When an oxygen interstitial (O(i)) in Ge3Sb2O9 (#176) (in the growth that favours it most) is calculated with r2SCAN+rVV10 with HSE06 band edges (remark: further charges may be stable), the formation energy (charge 0, Fermi level at VBM) is 3.81 eV, the formation energy (charge -1, Fermi level at VBM) is 4.36 eV and the formation energy (charge -2, Fermi level at VBM) is 6.18 eV.
When Be on B's site in Sr6ScAl(BO3)6 (R-3) (in the growth that favours it most) is calculated with r2SCAN with HSE06 band edges, the formation energy (charge +1, Fermi level at VBM) is 0.89 eV, the formation energy (charge 0, Fermi level at VBM) is 2.15 eV and the formation energy (charge -1, Fermi level at VBM) is 3.50 eV.
We ran r2SCAN+rVV10 with HSE06 band edges on a tin-on-barium antisite (SnBa) in Sn8Ba13Si6As22 (#121) (site 16j at 0.13 0.37 0.58, in the growth that favours it most) (remark: further charges may be stable) and found that its formation energy (charge 0, Fermi level at VBM) is 0.62 eV.
We ran r2SCAN with HSE06 band edges on a vacancy on the boron sublattice (VB) in β-SiB3 (site 8h at 0 0.07 0.73, in the growth that favours it most) (remark: further charges may be stable) and found that its formation energy (charge +1, Fermi level at VBM) is 3.17 eV and its formation energy (charge -1, Fermi level at VBM) is 4.09 eV.
We ran r2SCAN with HSE06 band edges on chlorine replacing oxygen (ClO) in Ca2Ge7O16 (#117) (site 8i at 0.07 0.86 0.34, in the growth that favours it most) and found that its formation energy (charge +1, Fermi level at VBM) is -1.99 eV and its formation energy (charge -1, Fermi level at VBM) is 6.28 eV.
We ran r2SCAN with HSE06 band edges on barium replacing potassium (BaK) in ScKO2 (#166) (in the growth that favours it most) (remark: further charges may be stable) and found that its formation energy (charge +1, Fermi level at VBM) is -2.71 eV.
We ran r2SCAN with HSE06 band edges on interstitial F in KSc2F7 (Cmmm) (in the growth that favours it most) and found that its formation energy (charge +1, Fermi level at VBM) is 0.59 eV, its formation energy (charge 0, Fermi level at VBM) is 1.25 eV and its formation energy (charge -1, Fermi level at VBM) is 3.39 eV.
When a hydrogen interstitial defect (H(i)) in ordered Ga0.5Al0.5P (#160) (in the growth that favours it most) is calculated with r2SCAN with HSE06 band edges, the formation energy (charge +1, Fermi level at VBM) is 1.05 eV, the formation energy (charge 0, Fermi level at VBM) is 3.01 eV and the formation energy (charge -1, Fermi level at VBM) is 3.40 eV.
When scandium replacing zirconium (ScZr) in ZrS2 (#166) (in the growth that favours it most) is calculated with r2SCAN+rVV10 with HSE06 band edges, the formation energy (charge +1, Fermi level at VBM) is 1.57 eV, the formation energy (charge 0, Fermi level at VBM) is 1.44 eV and the formation energy (charge -1, Fermi level at VBM) is 1.47 eV.
We ran r2SCAN with HSE06 band edges on fluorine replacing oxygen (FO) in Mg3B2O6 (#58) (site 8h at 0.2 0.7 0.36, in the growth that favours it most) and found that its formation energy (charge +1, Fermi level at VBM) is -2.40 eV, its formation energy (charge 0, Fermi level at VBM) is 2.92 eV and its formation energy (charge -1, Fermi level at VBM) is 7.51 eV.
We ran r2SCAN with HSE06 band edges on sulfur replacing nitrogen (SN) in GaZnON (#29) (in equilibrium with the phases into which the crystal would decompose) and found that its formation energy (charge 0, Fermi level at VBM) is 2.33 eV.
When lithium replacing zinc (LiZn) in ordered Cd0.25Zn0.75Se (#215) (in the growth that favours it most) is calculated with r2SCAN with HSE06 band edges (remark: further charges may be stable), the formation energy (charge +1, Fermi level at VBM) is 1.49 eV, the formation energy (charge 0, Fermi level at VBM) is 0.98 eV and the formation energy (charge -1, Fermi level at VBM) is 1.13 eV.